DFT results

| crystal | symmetry | theory | remark | result |
|---|---|---|---|---|
| CoPd2ZrO6 | Pmc21, No. 26 | r2SCAN+U | the magnetic order is undecided | total magnetic moment 2.99 μB per formula unit |
| Ba2CuTaNb2O10 | P4/mmm, No. 123 | DFT-r2SCAN | - | net moment 0.00 μB/formula unit |